Simulation summary

Bi1 Ca2 O6 Sb1 (R3, #146) by r2SCAN → ordinary index of refraction n_o (E ⊥ c) 2.116, refractive index for polarisation parallel to the c-axis 2.106
C2N2 (Pbca), (001) surface, against: Si by r2SCAN+rVV10 (remark: about 0.5 eV more on a face of like energy) → surface ionization potential (semilocal DFT) 8.95 eV, surface electron affinity (semilocal DFT) 4.11 eV